| Formula | Symmetry | Functional | Alloy formation enthalpy from the P63/mmc parent compounds Rb$_{2}$KAs and Rb$_{2}$KP [meV/atom] |
|---|---|---|---|
| Rb$_{8}$K$_{4}$AsP$_{3}$ | Imm2, #44 | HSE06 | 0.679 |